Computed values

| crystal | symmetry | method | energy liberated by reaction with solid Al [eV per Al atom] | first-stage gravimetric Al uptake capacity [%] |
|---|---|---|---|---|
| rhombohedral Al3CuSc2 | R-3m | r2SCAN | 0.40 | 11.5 |